Calculated properties

Calculations on MgBaTe2 (space group Pnma, no. 62) (element: Te) with PBEsol, harmonic yield an edge ratio ν_high/ν_low of the lowest-frequency vibrational band gap calculated with PBEsol (1 if no gap opens) of 1.13, a phonon zero-point energy (ZPE) with the PBEsol functional of 20.1 meV/atom, a vibrational entropy at 298 K (PBEsol) of 181.6 J/(mol K), a phonon band centre of the Te sublattice (DFT-PBEsol) of 85 cm^-1, a tellurium mean force constant ⟨F⟩ calculated with PBEsol of 65 N/m and a PBEsol rms displacement of Te along one axis at 0 K of 0.0432 Å. With PBEsol, harmonic, we obtain for K3Au3Sb2 (space group R-3m) an edge ratio ν_high/ν_low of the lowest-frequency vibrational band gap calculated with PBEsol (1 if no gap opens) of 1, a phonon zero-point energy (ZPE) with the PBEsol functional of 16.6 meV/atom and a vibrational entropy at 298 K (PBEsol) of 404.8 J/(mol K). Calculations on ilmenite-type VCuO3 (space group R-3, no. 148) with PBEsol, harmonic yield an edge ratio ν_high/ν_low of the lowest-frequency vibrational band gap calculated with PBEsol (1 if no gap opens) of 1.04, a phonon zero-point energy (ZPE) with the PBEsol functional of 64.6 meV/atom, a vibrational entropy at 298 K (PBEsol) of 99.0 J/(mol K) and a PBEsol harmonic phonon heat capacity per unit volume at 298 K of 3.304 MJ/(m³·K).